First-principles data

crystal; symmetry; theory; result
titanium(III) nitride (TiN); -; MEAM (force field); unit-cell volume (Z = 4) 76.17 Å³
TaNbAu8; P4/m; MACE-MPA-0 (machine-learned potential); "unit-cell volume 176.5 Å³; number of atoms in the cell 10"
Cd4SiGe3P4As4; P1; r²SCAN; "unit-cell volume 376.0 Å³; number of formula units Z 1"
W4Re3CN2; P-6m2; r²SCAN; "unit-cell volume 121.7 Å³; number of formula units Z 1"
MgHfO3; R-3; SevenNet-0 (machine-learned potential); "unit-cell volume (hexagonal axes) 351.4 Å³; number of formula units Z 6; volume per atom 11.71 Å³"
AlMg; #51; DFT-LDA; "unit-cell volume 74.95 Å³; number of formula units Z 2"
Ni2PtSi4; #166; mBEEF; "unit-cell volume (hexagonal axes) 279.1 Å³; number of formula units Z 3; volume per atom 13.29 Å³"
gallium monophosphide (GaP); #205; PET-OMAD-S (machine-learned potential); unit-cell volume (16 atoms) 294.5 Å³
BCSi2Zr6; #12; GGA-PBEsol; "unit-cell volume 342.5 Å³; number of atoms in the cell 20"
Ga2MnTi; #65; GGA-PBEsol; "unit-cell volume 224.7 Å³; number of formula units Z 4; volume per atom 14.04 Å³"
Er2I2Sb; #164; r2SCAN+D4; "unit-cell volume 169.3 Å³; number of atoms in the cell 5"
AmO4Sr; #57; r²SCAN; unit-cell volume (Z = 4) 348.5 Å³
Li7SbTe2; #44; r²SCAN; "unit-cell volume 420.8 Å³; number of formula units Z 2; volume per atom 21.04 Å³"
germanium(IV) selenide (GeSe2); #15; GGA-PBEsol; unit-cell volume (48 atoms) 1295 Å³
strontium magnesium tungstate (Sr2MgWO6); #87; GGA-PBEsol; unit-cell volume (Z = 2) 246.0 Å³
β-stannous sulfide; #63; vdW-DF-C09; "unit-cell volume 190.0 Å³; number of atoms in the cell 8; volume per atom 23.76 Å³"